DFT results

According to r²SCAN with HSE06's shift, glassy Ta2O5-Lu2O3-Al2O3 (molar ratio 52:29:19) (remark: a learned potential made the glass) has a calculated E_g (Tauc) of 4.815 eV and a refractive index (633 nm) of 2.009.

According to r²SCAN+U, CoPt2O6 [P-31m] has a N(E_F) including spin-orbit coupling of 0.28 per eV per atom.